First-principles data

orthorhombic Zn₃PtLa (Cmcm, no. 63); r2SCAN meta-GGA; reflectance (450 nm): 53 %; reflectance (550 nm): 61 %; reflectance (633 nm): 64 %; reflectance (650 nm): 63 %
Sc4Pt2Cu (R-3m); r2SCAN meta-GGA; reflectance (450 nm): 32 %; reflectance (550 nm): 37 %; reflectance (633 nm): 52 %; reflectance (650 nm): 54 %
monoclinic AlMg₁₁Y (C2/m, no. 12); r2SCAN meta-GGA; reflectance (450 nm): 81 %; reflectance (550 nm): 79 %; reflectance (633 nm): 79 %; reflectance (650 nm): 79 %
Zr2CuIn (I4/mmm); r2SCAN meta-GGA; reflectance (450 nm): 46 %; reflectance (550 nm): 46 %; reflectance (633 nm): 50 %; reflectance (650 nm): 52 %
monoclinic Bi₂Pd₂Sr (P2₁/m, no. 11); r²SCAN+rVV10; reflectance (450 nm): 32 %; reflectance (550 nm): 45 %; reflectance (633 nm): 56 %; reflectance (650 nm): 58 %
orthorhombic GaPd₂Dy (Pnma, no. 62); r2SCAN meta-GGA; reflectance (450 nm): 49 %; reflectance (550 nm): 51 %; reflectance (633 nm): 55 %; reflectance (650 nm): 55 %
tetragonal Ga₂Sc₆CO (P4/mmm, no. 123); r2SCAN meta-GGA; reflectance (450 nm): 51 %; reflectance (550 nm): 51 %; reflectance (633 nm): 51 %; reflectance (650 nm): 51 %
orthorhombic AlRh₂Y₆ (Immm, no. 71); r2SCAN meta-GGA; reflectance (450 nm): 51 %; reflectance (550 nm): 56 %; reflectance (633 nm): 52 %; reflectance (650 nm): 53 %
hexagonal In₂Ni₄ZrSc (P6̄m2, no. 187); r2SCAN meta-GGA; reflectance (450 nm): 47 %; reflectance (550 nm): 42 %; reflectance (633 nm): 40 %; reflectance (650 nm): 43 %
orthorhombic NbZrSi₂ (Pmc2₁, no. 26); r2SCAN meta-GGA; reflectance (450 nm): 46 %; reflectance (550 nm): 49 %; reflectance (633 nm): 52 %; reflectance (650 nm): 53 %
tetragonal Ga₃AuCu₁₂ (P4/mmm, no. 123); r2SCAN meta-GGA; reflectance (450 nm): 58 %; reflectance (550 nm): 69 %; reflectance (633 nm): 80 %; reflectance (650 nm): 82 %
tetragonal Rh₉Nb₂Ti (P4/mmm, no. 123); r2SCAN meta-GGA; reflectance (450 nm): 68 %; reflectance (550 nm): 63 %; reflectance (633 nm): 65 %; reflectance (650 nm): 66 %
orthorhombic Sn₂Au₃Ag (Cmcm, no. 63); r2SCAN meta-GGA; reflectance (450 nm): 70 %; reflectance (550 nm): 70 %; reflectance (633 nm): 69 %; reflectance (650 nm): 70 %
rhombohedral Al₂GaCuSc₄ (R3̄m, no. 166); r2SCAN meta-GGA; reflectance (450 nm): 48 %; reflectance (550 nm): 54 %; reflectance (633 nm): 56 %; reflectance (650 nm): 56 %
monoclinic PtAsSe₄ (C2/m, no. 12); r²SCAN+rVV10; reflectance (450 nm): 47 %; reflectance (550 nm): 44 %; reflectance (633 nm): 42 %; reflectance (650 nm): 44 %
tetragonal Al₇GaLa₂ (P4mm, no. 99); r2SCAN meta-GGA; reflectance (450 nm): 61 %; reflectance (550 nm): 58 %; reflectance (633 nm): 60 %; reflectance (650 nm): 60 %
Sc6MgBi2 (P-62m); r2SCAN meta-GGA; reflectance (450 nm): 43 %; reflectance (550 nm): 38 %; reflectance (633 nm): 44 %; reflectance (650 nm): 46 %
PdAuGe2 (P-3m1); r2SCAN meta-GGA; reflectance (450 nm): 67 %; reflectance (550 nm): 73 %; reflectance (633 nm): 72 %; reflectance (650 nm): 72 %
TiRhPdCu (Pmmm); r2SCAN meta-GGA; reflectance (450 nm): 68 %; reflectance (550 nm): 68 %; reflectance (633 nm): 67 %; reflectance (650 nm): 66 %
Ca3Pd7As4 (C2/m); r2SCAN meta-GGA; reflectance (450 nm): 41 %; reflectance (550 nm): 45 %; reflectance (633 nm): 46 %; reflectance (650 nm): 47 %
tetragonal PtRh₂Sb (P4/mmm, no. 123); r2SCAN meta-GGA; reflectance (450 nm): 64 %; reflectance (550 nm): 67 %; reflectance (633 nm): 66 %; reflectance (650 nm): 66 %
tetragonal RuCrTi₂ (P4/mmm, no. 123); r2SCAN meta-GGA; reflectance (450 nm): 57 %; reflectance (550 nm): 56 %; reflectance (633 nm): 54 %; reflectance (650 nm): 53 %
Cu2SF (Imma); r2SCAN meta-GGA; reflectance (450 nm): 12 %; reflectance (550 nm): 32 %; reflectance (633 nm): 43 %; reflectance (650 nm): 45 %
Sc2CoPd (P4/mmm); r2SCAN meta-GGA; reflectance (450 nm): 46 %; reflectance (550 nm): 38 %; reflectance (633 nm): 44 %; reflectance (650 nm): 46 %